Computed values

At the r2SCAN meta-GGA level, NaPbSeF in P4/nmm, #129 shows a unit cell volume (8 atoms) of 172.2 Å³.
According to OFR2, ZrTi3C4 in Pmmm, #47 has a unit cell volume of 86.72 Å³ and a number of formula units Z of 1.
At the r2SCAN meta-GGA level, BaSrCuP2 in Cmc21, #36 shows a unit cell volume (20 atoms) of 544.3 Å³.
According to HSE06+D3, SnS2 in P42/nmc has a unit cell volume (Z = 2) of 148.7 Å³ and a volume per atom of 24.78 Å³.